Simulation summary

Crystal  Symmetry  Functional  Electron mass within layers [m_e]  Electron density of states mass [m_e]  Effective density of conduction states at 300 K [per cm³]  Distance to the next conduction band [eV]  Hole mass [m_e]  Hole mass within layers [m_e]
orthorhombic KBr·H2O  Pmma  r2SCAN+rVV10  0.47  0.45  7.6e+18  1.61  4.7  4.1